DFT results

According to r²SCAN, Pb₂ZnMgAs₄ (I4̄) (-1.2% uniaxial strain along [100]) has a volume of 27.8 Å³ per atom.
At the r2SCAN shifted to the HSE06 gap level, AmTiSbO6 (P312) shows a refractive index at long wavelengths of 2.01, an electronic permittivity of 4.05, a refractive index at 589 nm of 2.07, a birefringence at long wavelengths of 0.053, a birefringence at 589 nm of 0.056 and a Abbe number of 22.
According to PBEsol+SOC, the (010) face of Ni₄Pt₃Fe (Immm) (3.7 Å film) (remark: doubtful: it includes the strain energy of another functional's geometry) has a surface energy of 2.44 J/m².
At the HSE06 level, holes in TmSb (Fm-3m) shows a highest power factor over relaxation time (300 K) of 0.18 ×10¹⁰ W/(m K² s), a highest power factor over relaxation time (600 K) of 0.79 ×10¹⁰ W/(m K² s) and a highest power factor over relaxation time (900 K) of 1.7 ×10¹⁰ W/(m K² s).
According to r2SCAN+rVV10, BiAgBa (P6₃/mmc) has a permittivity at 633 nm (ε1) of 17 and a permittivity at 633 nm (ε2) of 21.
According to r²SCAN, Al₉Hf₂Li (P4/mmm) has a unscreened plasma energy of free electrons of 5.43 eV, a least unscreened plasma energy over polarisations of 5.10 eV, a lowest plasmon of 16.17 eV, a plasmonic quality −ε1/ε2 at 633 nm of 0.05, a sunlight absorbed by an opaque piece of 35 % and a daylight through a 10 nm film of 14 %.
At the r2SCAN shifted to the HSE06 gap level, K4UO2(PO4)2 (P42/nmc) shows a refractive index at long wavelengths of 1.62, an electronic permittivity of 2.63, a refractive index at 589 nm of 1.64, a birefringence at long wavelengths of 0.043, a birefringence at 589 nm of 0.036 and a Abbe number of 40.
At the r²SCAN level, ZrSc₃ (P6₃/mmc) shows a field gradient Vzz (Sc) of 1.04 ×10²¹ V/m², a field gradient's asymmetry (Sc) of 0.33, a quadrupole coupling size (Sc) of 5.52 MHz, a highest NQR line (Sc) of 1.17 MHz, a field gradient Vzz (Zr) of 2.05 ×10²¹ V/m² and a field gradient's asymmetry (Zr) of 0.00.
At the r²SCAN level, Ho₂EuS₄ (Pnma) shows an elastic constant (C44) of 45.1 GPa, an elastic constant (C55) of 26.8 GPa and an elastic constant (C66) of 34.3 GPa.
According to r²SCAN, CaAsO₂Br (P2₁/m) has an electron density of states mass of 4.4 m_e, an effective density of conduction states at 300 K of 2.3e+20 per cm³, a distance to the next conduction band of 0.62 eV, a hole mass of 1.3 m_e, a hole density of states mass of 1.9 m_e and an effective density of valence states at 300 K of 6.7e+19 per cm³.
At the r²SCAN level, Th₂C₂Se (C2/c) shows a formation energy of -1.11 eV per atom.
According to r²SCAN, InBa₃ (P6₃/mmc) has a wavelength (dip in reflectance) of 480 nm and a reflectance (dip in reflectance) of 42 %.
At the r2SCAN with HSE06 band edges level, antisite As on the B sublattice (As(B)) in B₂AsP (P4̄m2) (in the growth that favours it most) shows a formation energy with Fermi level at valence band top (charge +2) of 2.11 eV, a formation energy with Fermi level at valence band top (charge +1) of 2.96 eV, a formation energy with Fermi level at valence band top (charge 0) of 4.34 eV and a formation energy with Fermi level at valence band top (charge -1) of 6.71 eV.
According to r²SCAN, Nb₃TiHf (Cmcm) has a plasma frequency of 4.72 eV, a rms Fermi velocity of 3.25 ×10⁵ m/s, a resistivity times mean free path of 7.74 ×10⁻¹⁶ Ω m², a lowest plasma frequency of 3.60 eV, a highest plasma frequency of 5.19 eV and a resistivity times mean free path along best axis of 6.31 ×10⁻¹⁶ Ω m².
At the a fit to the RPA's screening (on r2SCAN's bands) level, B3 magnesium sulfide shows an inverse range of the screening of 1.19 Å⁻¹.
According to r2SCAN+rVV10, orthorhombic SrCO₃(001)/SiC(111)B [F4̄3m] has a work of separation of 1.48 J/m², a shortest distance across of 1.76 Å and an interface dipole of -3.23 eV.